DFT-HSE06 run on Ba3AlN3 (P-1, no. 2) finished: computed min. direct gap = 1.47 eV, computed band gap with SOC = 1.34 eV, crystal density = 5.38 g/cm³, signed distance to the hull of all other phases (positive above) = 58 meV atom⁻¹
DFT-HSE06 run on ordered BaSn0.25Ge0.75O3 (P1, no. 1), (001) plane strained biaxially by +2% finished: computed bandgap energy = 4.68 eV
DFT-HSE06 run on Ga0.625Mo0.375N (P6_3mc, no. 186), configurationally random alloy (remark: The cell didn't keep the structure that is given, since its atoms lie 0.29 Å (rms) from their sites, so its values are those of a distorted form) finished: computed bandgap energy = 0.63 eV
MACE-MPA-0 (machine-learned potential) run on TiNbMoAl (P4mm) finished: B0 = 153 GPa
r²SCAN+rVV10 with HSE06 band edges run on PdSe(001)/ZnTe(100) heterojunction finished: valence band lineup (PdSe measured from ZnTe) = -0.261 eV, conduction band lineup (PdSe measured from ZnTe) = -1.39 eV
DFT-r2SCAN run on YScGeO5 (C2/c, no. 15) finished: energy above the ground-state hull = 69 meV atom⁻¹, cohesive energy (E_coh) = 6.38 eV per atom, crystal density = 4.70 g/cm³
PET-MAD-S 1.6 (machine-learned potential) run on K2InLiTeSe (I2_12_12_1, no. 24) (remark: without LO-TO splitting) finished: highest phonon wavenumber at q = 0 (without LO–TO splitting) = 328 1/cm
DFT-r2SCAN run on CaMgGe (P-62m, no. 189) finished: computed min. direct gap = 0.09 eV
r²SCAN+rVV10 run on La5Ge2P2 (Cmce, no. 64) finished: B0 = 67 GPa
GW (G₀W₀@r²SCAN) run on Ag2CuPO4 (P1) finished: computed min. direct gap = 2.17 eV, spectral weight of the quasiparticle peak at the VBM = 0.65, quasiparticle weight at the conduction band minimum = 0.71, computed band gap with SOC = 1.51 eV, computed min. direct gap (incl. SOC) = 2.14 eV
r²SCAN+rVV10 run on P4/mmm MnPt(110) on Pmn21 TaIrTe4(001) finished: W_sep = 1.24 J/m2, closest atomic contact across the interface = 2.58 Å, work function difference (MnPt minus TaIrTe4) = -0.11 eV
r²SCAN+U run on BaScCr2O8 (P-3m1, no. 164) finished: magnetic moment at the Cr site = 0.43 μB